First-principles data

When orthorhombic HgZn3Te4 (0 1 0) [Pmn21, no. 31] is calculated with the study of adsorption in HSE06+D4 (starting from r²SCAN+rVV10's structures), the ΔE_ads of O (HSE06-D4) is 2.08 eV, the ΔE_ads of S (HSE06-D4) is 0.50 eV and the E_ads(O) − E_ads(S) (HSE06+D4) is 1.583 eV.